{"compound": "monoclinic ordered Rb1.5K0.5CeSe3", "space_group": "C2/m", "method": "r²SCAN+rVV10", "4p-projected electron count per Rb site in the occupied bands": 6.0, "occupied Rb 4p band centre relative to the VBM [eV]": -10.44, "3p-projected electron count per K site in the occupied bands": 6.0, "occupied K 3p band centre relative to the VBM [eV]": -12.57, "5d-projected electron count per Ce site in the occupied bands": 2.1, "4f-projected electron count per Ce site in the occupied bands": 1.0}
{"compound": "monoclinic Cd2O5Te", "space_group": "C2/c", "method": "r2SCAN meta-GGA", "4d-projected electron count per Cd site in the occupied bands": 9.9, "occupied Cd 4d band centre relative to the VBM [eV]": -6.41, "5s-projected electron count per Te site in the occupied bands": 0.7, "occupied Te 5s band centre relative to the VBM [eV]": -9.75, "5p-projected electron count per Te site in the occupied bands": 1.2, "occupied Te 5p band centre relative to the VBM [eV]": -5.51}
{"compound": "rhombohedral PtSe2", "space_group": "R-3m", "method": "r²SCAN+rVV10", "5d-projected electron count per Pt site in the occupied bands": 8.4, "occupied Pt 5d band centre relative to the VBM [eV]": -4.40, "4p-projected electron count per Se site in the occupied bands": 4.3, "occupied Se 4p band centre relative to the VBM [eV]": -3.81}
{"compound": "monoclinic Cl4Cs2F2Hf", "space_group": "C2/m", "method": "r²SCAN+rVV10", "5p-projected electron count per Cs site in the occupied bands": 6.0, "occupied Cs 5p band centre relative to the VBM [eV]": -5.67, "5d-projected electron count per Hf site in the occupied bands": 1.8, "occupied Hf 5d band centre relative to the VBM [eV]": -2.64, "3p-projected electron count per Cl site in the occupied bands": 5.5, "occupied Cl 3p band centre relative to the VBM [eV]": -1.12}
{"compound": "tetragonal Ba2F6Zn", "space_group": "I4/mmm", "method": "r2SCAN meta-GGA", "5p-projected electron count per Ba site in the occupied bands": 5.9, "occupied Ba 5p band centre relative to the VBM [eV]": -9.54, "3d-projected electron count per Zn site in the occupied bands": 9.9, "occupied Zn 3d band centre relative to the VBM [eV]": -3.19, "2p-projected electron count per F site in the occupied bands": 5.8, "occupied F 2p band centre relative to the VBM [eV]": -2.25}
{"compound": "orthorhombic GeLa4Rh3", "space_group": "Pmm2", "method": "r2SCAN meta-GGA", "5d-projected electron count per La site in the occupied bands": 2.1, "occupied La 5d band center relative to the Fermi level [eV]": -2.11, "4f-projected electron count per La site in the occupied bands": 0.2, "occupied La 4f band center relative to the Fermi level [eV]": -1.75, "4d-projected electron count per Rh site in the occupied bands": 8.4, "occupied Rh 4d band center relative to the Fermi level [eV]": -2.33}
{"compound": "Zr2NbIn", "space_group": "P4/mmm", "method": "r2SCAN meta-GGA", "5p-projected electron count per In site in the occupied bands": 2.4, "occupied In 5p band center relative to the Fermi level [eV]": -2.34}
{"compound": "hexagonal Co8Sn4Y3", "space_group": "P63mc", "method": "r2SCAN meta-GGA", "4d-projected electron count per Y site in the occupied bands": 2.2, "occupied Y 4d band center relative to the Fermi level [eV]": -2.23, "3d-projected electron count per Co site in the occupied bands": 7.8, "occupied Co 3d band center relative to the Fermi level [eV]": -2.40, "5s-projected electron count per Sn site in the occupied bands": 1.4, "occupied Sn 5s band center relative to the Fermi level [eV]": -8.24}
{"compound": "cubic ordered CsSr0.5Ca0.5Br3", "space_group": "Fm-3m", "method": "r²SCAN+rVV10", "5p-projected electron count per Cs site in the occupied bands": 6.0, "occupied Cs 5p band centre relative to the VBM [eV]": -6.69, "4p-projected electron count per Br site in the occupied bands": 5.8, "occupied Br 4p band centre relative to the VBM [eV]": -0.97}
{"compound": "cubic AgAuMgTi", "space_group": "F-43m", "method": "r2SCAN meta-GGA", "3d-projected electron count per Ti site in the occupied bands": 3.1, "occupied Ti 3d band center relative to the Fermi level [eV]": -1.56, "4d-projected electron count per Ag site in the occupied bands": 9.8, "occupied Ag 4d band center relative to the Fermi level [eV]": -5.37, "5d-projected electron count per Au site in the occupied bands": 9.6, "occupied Au 5d band center relative to the Fermi level [eV]": -5.20}
{"compound": "monoclinic CrInNa2O4", "space_group": "P2/m", "method": "r²SCAN+U", "2p-projected electron count per O site in the occupied bands": 5.1, "occupied O 2p band centre relative to the VBM [eV]": -2.50}
{"compound": "monoclinic Au2Pd2Ta", "space_group": "C2/m", "method": "r2SCAN meta-GGA", "5d-projected electron count per Ta site in the occupied bands": 3.9, "occupied Ta 5d band center relative to the Fermi level [eV]": -3.06, "4d-projected electron count per Pd site in the occupied bands": 9.3, "occupied Pd 4d band center relative to the Fermi level [eV]": -3.15, "5d-projected electron count per Au site in the occupied bands": 9.6, "occupied Au 5d band center relative to the Fermi level [eV]": -5.06}